Calculated properties

According to DFT-r2SCAN, La$_{10}$In$_{3}$As$_{3}$ (space group P$\bar{6}$2m, No. 189) has a Curie–Weiss temperature of 11 K.
At the r2SCAN+rVV10 level, La3CuSnSe7 (10-12) (space group P63) (outermost layer Se, subsurface Sn, Se and La and, on the other side, outermost layer La, subsurface 2 Se) shows an average surface formation energy of 0.69 J m⁻² and a mean surface stress (f$_{xx}$ + f$_{yy}$)/2 (tension positive) of 0.5 N/m.
At the r2SCAN+rVV10 level, CsC$_{6}$HO$_{4}$Cl$_{2}$·2H$_{2}$O (space group P2$_{1}$/c, No. 14) shows an elastic constant C$_{44}$ of 5.3 GPa, an elastic constant C$_{55}$ of 18.0 GPa, an elastic constant C$_{66}$ of 4.2 GPa, an elastic constant C$_{15}$ of 4.1 GPa, an elastic constant C$_{25}$ of -0.2 GPa and an elastic constant C$_{35}$ of 10.3 GPa.
According to r2SCAN+rVV10 with HSE06 band edges, N on O's site in O1-NiO2 (space group P-3m1) has an emission FWHM at 300 K for hole capture in charge state -1 of 0.27 eV.